We ran r2SCAN+rVV10 on 2H-WS2 in P63/mmc and found that its unit cell volume is 108.7 Å³ and its number of formula units Z is 2.
We ran PET-OMAD-S (machine-learned potential) on Hf3NiO in Cmcm and found that its cell volume V (20 atoms) is 302.9 Å³ and its volume per atom is 15.14 Å³.
We ran DFT-r2SCAN on GeN4Sr4 in P2_1/c and found that its unit cell volume is 658.4 Å³, its number of formula units Z is 4 and its volume per atom is 18.29 Å³.
We ran DFT-r2SCAN on BaSrCa2Zn4Ge4 in C2/m and found that its unit-cell volume is 570.8 Å³, its number of formula units Z is 2 and its volume per atom is 23.78 Å³.
When tantalum diarsenide in C2/m is calculated with PET-OMat-S (machine-learned potential), the volume of the conventional unit cell is 220.4 Å³ and the number of formula units Z is 4.
When GeC3 in P-6m2 is calculated with PBE+D3(BJ) (remark: doubtful), the volume of the unit cell (Z = 1) is 53.40 Å³.
We ran r2SCANh on Ca2NbO6Y in R3 and found that its volume of the unit cell (hexagonal axes, 30 atoms) is 402.0 Å³.
When Na6OTe2 in P-3m1 is calculated with MACE-MPA-0 (machine-learned potential), the cell volume V (9 atoms) is 212.5 Å³ and the volume per atom is 23.62 Å³.
We ran DFT-PBEsol on Pt5V3 in P4/mmm and found that its unit cell volume (Z = 1) is 112.7 Å³.
When ordered Cd0.5Zn0.5Al0.5Ga1.5O4 in R3m is calculated with MACE-MPA-0 (machine-learned potential), the cell volume V (hexagonal axes) is 465.7 Å³ and the number of atoms in the cell is 42.
We ran vdW-DF-cx on CuMgSb in P6_3/mmc and found that its cell volume V is 121.9 Å³ and its number of formula units Z is 2.
When AgTe in P-42_1m is calculated with r2SCAN+D4, the unit cell volume is 314.2 Å³ and the number of formula units Z is 6.
When Mo3NiTe3 in C2/m is calculated with r2SCAN+rVV10, the unit cell volume is 617.4 Å³ and the number of atoms in the cell is 28.
We ran DFT-PBEsol on Co3Mo3Ru2 in Pmm2 and found that its cell volume (8 atoms) is 105.5 Å³ and its volume per atom is 13.19 Å³.
When C2TaTi in P4/mmm is calculated with DFT-PBE, the volume of the unit cell (Z = 1) is 42.92 Å³.
When CoSnBiSb in Pm is calculated with MACE-MPA-0 (machine-learned potential), the unit cell volume (Z = 2) is 235.2 Å³ and the volume per atom is 29.40 Å³.
We ran vdW-DF3-opt1 on BGa2Ru2Y in P4/mmm and found that its unit cell volume is 92.44 Å³, its number of formula units Z is 1 and its volume per atom is 15.41 Å³.
When BiO6Pb2Ru in P2_1/c is calculated with DFT-PBEsol (remark: not the ground state), the unit cell volume is 284.9 Å³, the number of formula units Z is 2 and the volume per atom is 14.24 Å³.
We ran PET-OMat-S (machine-learned potential) on sodium oxide in Pn-3m and found that its unit cell volume is 129.2 Å³ and its number of formula units Z is 2.
When K2NiF4-type Ca2SiO4 in I4/mmm is calculated with DFT-r2SCAN, the conventional cell volume (Z = 2) is 148.9 Å³.
When Na2ZnGeS3Te in Cm is calculated with optPBE-vdW, the unit-cell volume is 396.4 Å³, the number of atoms in the cell is 16 and the volume per atom is 24.77 Å³.
When lithium iron(III) oxide in P4_12_12 is calculated with r2SCAN+U, the conventional cell volume (16 atoms) is 184.3 Å³.
When O6PbSrTi2 in Fm-3m is calculated with DFT-PBEsol, the unit-cell volume (Z = 4) is 477.0 Å³.
We ran r2SCAN+SOC on TiZr in I4/mmm and found that its volume of the conventional unit cell (16 atoms) is 321.2 Å³ and its volume per atom is 20.08 Å³.
We ran DFT-r2SCAN on PTi3 in Pnma and found that its unit cell volume (16 atoms) is 247.8 Å³ and its volume per atom is 15.49 Å³.
We ran PET-OMat-S+D3(BJ) (machine-learned potential) on As3Ga2In in P3m1 and found that its cell volume V is 148.9 Å³ and its number of atoms in the cell is 6.
When AgNi3Ru2 in P4/mmm is calculated with MS1, the cell volume (6 atoms) is 74.95 Å³.
We ran PBE0 on BaMn2P2 in I4/mmm and found that its cell volume V (Z = 2) is 221.4 Å³.
When CMo2N3Nb2 in P3m1 is calculated with DFT-PBEsol, the volume of the unit cell is 83.05 Å³ and the number of atoms in the cell is 8.
We ran DFT-r2SCAN on barium in Fm-3m and found that its cell volume (4 atoms) is 267.0 Å³ and its volume per atom is 66.75 Å³.
When C5SiN8 in R-3m is calculated with MACE-MPA-0+D3(BJ) (machine-learned potential), the cell volume (hexagonal axes) is 277.8 Å³ and the number of atoms in the cell is 42.
When ordered RuSi0.5Ge0.5 in Fm-3m is calculated with optPBE-vdW, the conventional cell volume is 216.4 Å³ and the number of atoms in the cell is 16.